Calculated properties

With r²SCAN with HSE06 band edges, we obtain for Cs vacancy in Cs3LiTi7O16 in P1 (site 1a at 0 0 0, in the growth that favours it most) (remark: further charges may be stable) a defect formation enthalpy with the Fermi energy at midgap of 0.24 eV.

Calculations on a Ga-for-Ge substitution in δ-GeS2 in I41/acd (in the growth limit that most favours this defect) with r²SCAN+rVV10 with HSE06 band edges (remark: further charges may be stable) yield a defect formation enthalpy with the Fermi energy at midgap of 0.38 eV.